Calculated properties

r2SCAN+U run on bridgmanite (MgSiO3) [Pnma] finished: ΔHf = -2.96 eV per atom; vs observed: formation enthalpy = -1450 kJ/mol (perovskite, 298 K)
r2SCAN+U run on monoclinic LiFe4CrO8 [C2/m] finished: electric field gradient Vzz at Li = 0.077 ×10²¹ V/m², asymmetry parameter η of the Li EFG tensor = 0.40, magnitude of the Li quadrupole coupling constant = 0.074 MHz, max. NQR freq. (Li) = 0.038 MHz, electric field gradient Vzz at Cr = 2.41 ×10²¹ V/m², asymmetry parameter η of the Cr EFG tensor = 0.06
DFT-r2SCAN run on triclinic Ag2F5 [P-1] finished: elastic modulus c45 = 13.3 GPa, elastic modulus c46 = 1.0 GPa, elastic modulus c56 = 2.7 GPa
r2SCAN+rVV10 run on tetragonal Ga2AsP (112) [zincblende (110)]/orthorhombic CaSO4 (001) junction finished: W_sep = 0.20 J/m^2, shortest nearest-neighbour distance across the interface = 2.85 angstrom, interface dipole potential step ΔV = 0.09 eV
DFT-HSE06 run on rhombohedral ordered AlP0.8Sb0.2 [R3m], +1% equibiaxial strain in (0001) finished: computed smallest direct gap = 1.362 eV
DFT-r2SCAN run on hexagonal PdPtAl [P63/mmc] finished: average volume per atom = 14.5 Å3/atom
r2SCAN+rVV10 run on tetragonal ordered Zr0.5Ti0.5GeTe [P4mm] finished: G = 40.7 GPa, tensile modulus = 96.3 GPa, Poisson's ratio (μ) = 0.18, crystal density = 6.83 g/cm³, incompressibility K = 32.3 GPa, A^U = 4.1
rev-vdW-DF2 run on Sn2Pb2STe2Se [Pm] finished: frequency of the lowest Γ-point optical mode (negative values denote imaginary frequencies) = 16.58 cm^-1